Calculated properties

At the r2SCAN with HSE06 band edges level, a P self-interstitial (P_i) in Na3BP2 in #14 shows a zero-phonon line for electron capture in charge state 0 of 1.39 eV, a Franck-Condon shift d_FC for capture of an electron by a center of charge 0 of 0.45 eV, an average phonon energy for electron capture in charge state 0 of 44 meV, a lower-bound Huang-Rhys factor for capture of an electron by the defect with charge 0 of 10.3, a classical nonradiative multiphonon (NMP) barrier for electron capture in charge state 0 of 0.49 eV and a PL peak position for radiative electron capture by the 0 charge state of 0.94 eV.
According to r2SCAN+U, TlPbNpCl6 in P-31c has a cell volume per atom of 35.1 Å³/atom.
At the r2SCAN+rVV10 level, a film of CuAl2(110) on TiO2(100) [P4_2/mnm] (remark: this method failed a lab check: work of separation) shows a work of separation per unit area of 1.36 J/m^2.
According to HSE06, Ca2V2O7 (calcium pyrovanadate) in #12 has a cell volume per atom of 14.8 Å³/atom.
At the r2SCAN+rVV10 level, a film of Cu(111) on NbBO4(110) (remark: this method failed a lab check: work of separation) shows a work of separation per unit area of 1.04 J/m^2.
At the HSE06 level, GeS2 (germanium disulfide) in #14 shows a calculated bandgap of 3.52 eV. In the lab, GeS2 (amorphous) shows an optical gap of 3.07 eV.
At the r2SCAN+rVV10 level, Zr2BrCl3 in P-6m2 shows a bulk modulus B_0 of 39 GPa.
At the r2SCAN level, Sc2CO in #15 shows a G-modulus of 137 GPa, a Young's modulus (Y) of 325 GPa, a Poisson's coefficient ν of 0.19, a mass density of 4.10 g cm⁻³, a bulk modulus B of 175 GPa and an A_U of 0.05.
According to r2SCAN+rVV10, BaTe (barium telluride) in #221 has a root-mean-square displacement of Ba along one axis at 0 K of 0.046 Å and a root-mean-square displacement of Te along one axis at 0 K of 0.043 Å.
At the r2SCAN level, La5Ge3S in #193 shows an electronic DOS at the Fermi energy of 0.52 per eV per atom.
At the r2SCAN level, SrZnGa2S5 in P1 shows a cell volume per atom of 23.4 Å³/atom.
At the r2SCAN level, Ta6FeAl in #200 shows an intraband plasma frequency of 3.12 eV, a Fermi velocity v_F (rms) of 2.90 ×10⁵ m/s and a bulk resistivity × electron mean free path of 15.7 ×10⁻¹⁶ Ω m².
According to PET-OMAD-S (machine-learned potential), Sn4SSe2Te in C2/m has a bulk modulus B_0 of 50 GPa.
At the HSE06 + spin-orbit coupling level, AlGeP in #156 shows a ratio of a-axis electrical conductivity to relaxation time at 600 K without doping of 8.3e-05 ×10¹⁸ per Ω m s, a ratio of a-axis electrical conductivity to relaxation time at 900 K without doping of 0.0073 ×10¹⁸ per Ω m s, an intrinsic c-axis conductivity normalised by the relaxation time τ at 600 K of 4e-05 ×10¹⁸ per Ω m s and an intrinsic c-axis conductivity normalised by the relaxation time τ at 900 K of 0.0035 ×10¹⁸ per Ω m s.
According to r2SCAN with HSE06 band edges, a vacant Zn site (VZn) in Ruddlesden-Popper K3Zn2F7 (remark: further charges may be stable) has a zero-phonon line for electron capture in charge state -1 of 4.35 eV, a Franck-Condon shift d_FC for capture of an electron by a center of charge -1 of 1.43 eV, an average phonon energy for electron capture in charge state -1 of 60 meV, a lower-bound Huang-Rhys factor for capture of an electron by the defect with charge -1 of 23.7, a classical nonradiative multiphonon (NMP) barrier for electron capture in charge state -1 of 1.48 eV and a PL peak position for radiative electron capture by the -1 charge state of 2.91 eV.
According to r2SCAN, SrZnTe2 in #31 has a mass density of 5.12 g cm⁻³, an E_compound − E_competing phases of 43 meV atom⁻¹ and a cohesive energy (E_coh) of 3.21 eV per atom.